When Y10Ge3Se7 in C2/m, no. 12 is calculated with r2SCAN meta-GGA, the Fermi-level DOS projected onto Y 4d orbitals (per eV per Y atom) is 0.53, the Fermi-level DOS projected onto Ge 4s orbitals (per eV per Ge atom) is 0.003, the Fermi-level DOS projected onto Ge 4p orbitals (per eV per Ge atom) is 0.14 and the Fermi-level DOS projected onto Se 4p orbitals (per eV per Se atom) is 0.060.

We ran r2SCAN meta-GGA on CaRh2Ga2 in P4/mbm, no. 127 and found that its Fermi-level DOS projected onto Ca 3d orbitals (per eV per Ca atom) is 0.17, its Fermi-level DOS projected onto Rh 4d orbitals (per eV per Rh atom) is 0.35, its Fermi-level DOS projected onto Ga 4s orbitals (per eV per Ga atom) is 0.027 and its Fermi-level DOS projected onto Ga 4p orbitals (per eV per Ga atom) is 0.27.